| Compound | Symmetry | System | Theory | Median phonon mean free path for heat conduction [nm] | v_median of heat-carrying phonons [km/s] | Median relaxation time of heat-carrying phonons [ps] |
|---|---|---|---|---|---|---|
| CdI2-type CoO₂ | - | T = 600 K | r2SCAN+U+rVV10 | 36 | 5.1 | 6.5 |
| CsZr2(PO4)3 | R-3c | at 600 K | r²SCAN | 2.0 | 2.6 | 0.82 |
| AlMgYS₄ | No. 74 | T = 300 K | r²SCAN | 100 | 3.3 | 28 |
| Sr2YGaS5 | Cmc21 | at 600 K | r²SCAN | 10 | 2.3 | 3.9 |
| As2SeS2 | P21/c | at 300 K | r2SCAN+rVV10 | 28 | 1.7 | 14 |
| AgCuZnSnSe4 | I-4 | at 300 K | r2SCAN+rVV10 | 67 | 1.8 | 38 |
| FeAs₄ | No. 12 | T = 300 K | r²SCAN | 68 | 2.8 | 24 |
| wurtzite AlAs | P63mc | at 300 K | r²SCAN | 350 | 3.0 | 97 |
| VSiO₃ | No. 15 | T = 600 K | r2SCAN+U | 31 | 4.1 | 6.7 |
| VInCa₂O₆ | No. 14 | T = 300 K | r²SCAN | 21 | 3.5 | 4.3 |
| Sr₆HoScB₆O₁₈ | No. 148 | T = 300 K | r²SCAN | 17 | 2.8 | 4.5 |
| RbMgI3 | Pnma | at 300 K | r2SCAN+rVV10 | 6.6 | 1.3 | 5.2 |
| AlBS₃ | No. 36 | T = 600 K | r2SCAN+rVV10 | 33 | 4.2 | 6.8 |
| CrSe2 | P63/mmc | at 300 K | r2SCAN+rVV10 | 94 | 2.6 | 32 |
| W₂CuYbO₈ | No. 13 | T = 300 K | r²SCAN | 5.8 | 1.9 | 3.2 |
| IrAsSe | No. 29 | T = 600 K | r²SCAN | 59 | 2.9 | 19 |